crystal, space group, theory, result
AgLiO2Sr, P-4m2, GGA-PBEsol, cell volume (Z = 4) 300.5 Å³; volume per atom 15.03 Å³
Sc8Se3Si4Te, R-3m, GAM, cell volume (hexagonal axes) 1009 Å³; number of formula units Z 3
MnS7Y4, Cm, r²SCAN, cell volume 529.0 Å³; number of formula units Z 2
IrPtSm, Imma, GGA-PBEsol, cell volume 218.7 Å³; number of atoms in the cell 12
AgHfTi, P4/nmm, MACE-MPA-0 (machine-learned potential), cell volume (Z = 2) 113.0 Å³; volume per atom 18.84 Å³
silicon, C2/m, GGA-PBEsol, cell volume 333.0 Å³; number of atoms in the cell 16
BiCa2O6P, Cmc21, OFR2, cell volume (40 atoms) 555.5 Å³
Br6Cs2Sb, Fm-3m, r²SCAN+rVV10, cell volume (36 atoms) 1252 Å³; volume per atom 34.79 Å³
rock-salt titanium monocarbide, Fm-3m, optB88-vdW, cell volume 81.17 Å³; number of formula units Z 4
Ce3N6U, R-3, r²SCAN, cell volume (hexagonal axes) 964.8 Å³; number of atoms in the cell 60; volume per atom 16.08 Å³
O4Pt3Zn, Pm-3n, GGA-PBE, cell volume 194.6 Å³; number of atoms in the cell 16; volume per atom 12.16 Å³
tetragonal zirconium dihydride, -, r²SCAN, cell volume 54.87 Å³; number of formula units Z 2; volume per atom 9.146 Å³
Ru2S5Sr, Pmn21, r²SCAN, cell volume (Z = 10) 1454 Å³
Na3BiSiO4(CO3), P21/m, r²SCAN, cell volume (26 atoms) 340.3 Å³
Al4AuPt3Y2, P-4m2, r²SCAN, cell volume 186.2 Å³; number of atoms in the cell 10
monoclinic double perovskite CrO6SbSr2, C2/m, r²SCAN+U, cell volume (20 atoms) 245.0 Å³
InN2Y, P-3m1, revTPSS, cell volume 164.5 Å³; number of atoms in the cell 12
AgRu, P3m1, SevenNet-l3i5 (machine-learned potential), cell volume (6 atoms) 95.31 Å³
cesium nonachlorodibismuthate, P-3m1, r²SCAN+rVV10, cell volume (Z = 1) 462.4 Å³
CsTi3Te3, P63/m, r²SCAN+rVV10, cell volume 431.9 Å³; number of atoms in the cell 14
gadolinium monosilicide, Pnma, AM05, cell volume 172.5 Å³; number of formula units Z 4
CCuNTe, P63mc, r²SCAN, cell volume 186.1 Å³; number of formula units Z 2
BaSrAuGeSi2, Fmmm, r²SCAN, cell volume (Z = 8) 1224 Å³
Ba2CuO6W, I4/mmm, GGA-PBEsol, cell volume 264.2 Å³; number of atoms in the cell 20